[r²SCAN with HSE06 band edges] SrCa3Hf4O12 [#6], La(Ca), site 1a at 0.48 0 0.51, in the growth that favours it most (remark: further charges may be stable): formation energy in the +1 charge state with the Fermi level at the valence band maximum = -4.81 eV, formation energy in the -1 charge state with the Fermi level at the valence band maximum = 7.20 eV
[PBEsol+DMFT] BaFe4O7 [#176] (remark: not the ground state): maximum long-time d-shell magnetic moment in the paramagnetic phase = 4.720 Bohr magnetons, largest instantaneous d-shell magnetic moment = 4.745 Bohr magnetons
[r²SCAN] CaNiSi [#198]: nickel 3d occupation number per atom = 9.0, centre of gravity of the occupied Ni 3d states with respect to the Fermi energy = -2.22 eV, silicon 3p occupation number per atom = 3.5, centre of gravity of the occupied Si 3p states with respect to the Fermi energy = -2.85 eV
[r²SCAN] alpha-ZnP2O6 [C2/c], self-trapped hole: energy gain of the trapped state over the delocalized state = 0.80 eV, height of the level above the top of the valence band = 2.39 eV, lattice distortion energy = 1.59 eV, migration barrier = 0.28 eV